Computed values

[r²SCAN+SOC] AuBaSbSe3 [No. 11], Cd at the Sb position, 1 in 4: average DOS within approximately ±0.4 eV of the Fermi level = 0.098 states/eV per atom